First-principles data

At the HSE06 with spin–orbit coupling level, conduction electrons in Ba2SnSe2S2 (space group P21/m) shows a maximum S²σ/τ at room temperature for abs(S) ≥ 100 μV/K of 2.9 ×10¹⁰ W/(m K² s) and a maximum S²σ/τ at 600 K for abs(S) ≥ 100 μV/K of 16 ×10¹⁰ W/(m K² s).

According to r2SCAN meta-GGA, CaPd2SnSb (space group P4/nmm) has a Pd–Sb nearest-neighbor distance of 2.59 Å, a Pd–Sn nearest-neighbor distance of 2.69 Å and a Ca–Sb nearest-neighbor distance of 3.38 Å.

According to r2SCAN meta-GGA, Sc3Zr3CuTe2 (space group P-62m) has a plasma energy ħω_p of 3.01 eV, a root mean square (RMS) electron velocity on the Fermi surface of 3.47 ×10⁵ m/s, a resistivity–mean free path product (ρλ) of 19.1 ×10⁻¹⁶ Ω m², a min. plasma freq. of 1.13 eV, an ωp,max of 4.97 eV and a resistivity–mean free path product along the best axis of 7.05 ×10⁻¹⁶ Ω m².

At the r2SCAN+rVV10 level, amorphous Ba40Al35Hf25 oxide (remark: a learned potential made the glass) shows a harmonic heat capacity at 100 K of 0.169 kJ/(kg K), a harmonic heat capacity at 150 K of 0.234 kJ/(kg K), a harmonic heat capacity at 200 K of 0.283 kJ/(kg K), a harmonic heat capacity at 250 K of 0.321 kJ/(kg K), a harmonic heat capacity at room temperature of 0.349 kJ/(kg K) and a harmonic heat capacity at 400 K of 0.387 kJ/(kg K).